cubic PdMn7 (Fm-3m) | PBEsol | mean atomic volume 11.0 Å³ per atom